First-principles data

monoclinic Sr<sub>4</sub>P<sub>3</sub>N (Cm); r2SCAN meta-GGA (remark: doubtful: the cell and its end members may not have kept one structure); E<sub>mix</sub> (ref. SrN and SrP, both C2/m) 14.33 meV atom⁻¹